formula & space group & case & method & E_CBM − E_VBM of the bands used (HSE06+SOC) [eV] \\
\hline
corundum-type In2O3 & R-3c & temperature: 900, bands: hse06, carriers: electrons, doping: 19 & r²SCAN's bands fitted to HSE06's (with spin-orbit coupling) & 2.73 \\
Mg4TiN4 & P-1 & - & r²SCAN's bands fitted to HSE06's (with spin-orbit coupling) & 2.78 \\
TeSe2 & C2 & - & r²SCAN's bands fitted to HSE06's (with spin-orbit coupling) & 1.05 \\